At the r2SCAN level, Ca2GaSi2 (C2/m) shows an intensity reflection coefficient at 450 nm of 44 %, an intensity reflection coefficient at 550 nm of 41 %, an intensity reflection coefficient at 633 nm of 37 % and an intensity reflection coefficient at 650 nm of 36 %.
According to r2SCAN, AuCa2Ge4Ir3 (P-4m2) has an intensity reflection coefficient at 450 nm of 46 %, an intensity reflection coefficient at 550 nm of 54 %, an intensity reflection coefficient at 633 nm of 68 % and an intensity reflection coefficient at 650 nm of 70 %.
According to r2SCAN, Ca3Y4S8 (C2/m) has an intensity reflection coefficient at 450 nm of 12 %, an intensity reflection coefficient at 550 nm of 8 %, an intensity reflection coefficient at 633 nm of 4 % and an intensity reflection coefficient at 650 nm of 3 %.
According to r2SCAN, GaSnV6 (Pm-3) has an intensity reflection coefficient at 450 nm of 55 %, an intensity reflection coefficient at 550 nm of 58 %, an intensity reflection coefficient at 633 nm of 54 % and an intensity reflection coefficient at 650 nm of 54 %.